{"compound": "Rb2SrSnTe4", "space_group": "I-42m", "method": "HSE06", "volume of the conventional unit cell [Å³]": 643.0, "number of formula units Z": 2}
{"compound": "Li3Zr12O8N8", "space_group": "P2/m", "method": "r²SCAN", "volume of the conventional unit cell [Å³]": 368.3, "number of formula units Z": 1}
{"compound": "Mg5Sc3", "space_group": "I4/mmm", "method": "r²SCAN", "volume of the conventional unit cell (16 atoms) [Å³]": 367.1}
{"compound": "CuAgCl8", "space_group": "C2", "method": "vdW-DF-cx", "volume of the conventional unit cell (20 atoms) [Å³]": 564.3, "volume per atom [Å³]": 28.22}
{"compound": "cubic barium dichloride", "method": "PBEsol", "volume of the conventional unit cell (Z = 4) [Å³]": 380.2}
{"compound": "CaCd2PdPt", "space_group": "Cmcm", "method": "HSE06", "volume of the conventional unit cell (Z = 4) [Å³]": 436.3}
{"compound": "HfSi3O8", "space_group": "R3m", "method": "LDA", "volume of the conventional unit cell (hexagonal axes, Z = 3) [Å³]": 690.4, "volume per atom [Å³]": 19.18}
{"compound": "D023 ZrAl3", "space_group": "I4/mmm", "method": "PET-OMat-S (machine-learned potential)", "volume of the conventional unit cell (Z = 4) [Å³]": 279.3}
{"compound": "TaNbBe4", "space_group": "F-43m", "method": "r²SCAN", "volume of the conventional unit cell [Å³]": 277.2, "number of formula units Z": 4}
{"compound": "Mg4Pt3AuGa2", "space_group": "C2", "method": "OFR2", "volume of the conventional unit cell (20 atoms) [Å³]": 348.6}
{"compound": "RbMgNpTe3", "space_group": "Cmcm", "method": "r2SCAN+rVV10", "volume of the conventional unit cell [Å³]": 880.1, "number of formula units Z": 4}
{"compound": "ZrTiO4 (zirconium titanate)", "space_group": "C2", "method": "SevenNet-l3i5+D3(BJ) (machine-learned potential)", "volume of the conventional unit cell [Å³]": 158.0, "number of atoms in the cell": 12}